With r2SCAN+rVV10, we obtain for monoclinic thallium mercury palladium chloride (Tl$_2$Hg$_2$PdCl$_8$) in C2/m a maximum phonon frequency of 348 cm-1, a highest zone-centre LO frequency of 347 cm-1, a mean phonon frequency of 130 cm-1, a Debye temperature from the first moment of the phonon density of states of 250 K, a maximum phonon gap width Δω$_{max}$ of 70 cm-1 and a ZPE of 24.2 meV/atom.